Calculated properties

Fe5Co6Ge (space group Immm) | r2SCAN with spin–orbit coupling | spin magnetisation: 2.15 T
a-Y40O60, B interstitial | HSE06 (remark: this method missed its lab check; a learned potential made the glass; only 3 of 6 sites gave a value) | standard deviation over sites of the vertical level above valence band (charge +2 to +3): 0.57 eV
tetragonal La2Ti2O5S2 (space group I4/mmm, No. 139), vacant O site, 8g (0, 0.5, 0.09) | r2SCAN with HSE06 band edges (remark: further charges may be stable; By its imaginary polar vibration the perfect crystal would distort at 0 K, and these numbers are for the undistorted form) | transition level above valence band (+2/+1): 1.83 eV | transition level below conduction band (+2/+1): 0.24 eV
Sr4Pd3Pt (space group Pmm2) | r²SCAN | states at the Fermi level per eV per atom of its element (Sr 4d): 0.19 | states at the Fermi level per eV per atom of its element (Pd 4d): 0.089 | states at the Fermi level per eV per atom of its element (Pt 5d): 0.11
hexagonal In3AuAl3Ge2 (space group P-62m, No. 189), (10-10) plane strained biaxially by +1.2% | rev-vdW-DF2 | density of states within about 0.2 eV of the Fermi level: 0.393 states/eV per atom
monoclinic La8Co2Ir (space group C2/m, No. 12) | r²SCAN | mean Bader charge (La): 0.66 e | mean Bader charge (Co): -1.64 e | mean Bader charge (Ir): -1.99 e
monoclinic C15H18O5S2 (space group Cc, No. 9) | r2SCAN+rVV10 shifted to the HSE06 gap | refractive index at 589 nm (at 47° from c): 1.67 | refractive index at 589 nm (along b): 1.69 | refractive index at 589 nm (at 21° from a): 1.77
ZnGeN2 (space group I-42d) | HSE06 | calculated band gap: 3.0 eV [experimental value: ZnGeN2 (Pna21): band gap 3.4 eV (photoluminescence)]